First-principles data

r2SCAN gives orthorhombic PbCdSn<sub>2</sub>Te<sub>3</sub>Se [Pmmm] (remark: doubtful: the cell and its end members may not have kept one structure) a ΔE<sub>mix</sub> vs. Pmmm PbCdSn<sub>2</sub>Se<sub>4</sub> and Pmmm PbCdSn<sub>2</sub>Te<sub>4</sub> of 14.16 meV atom⁻¹.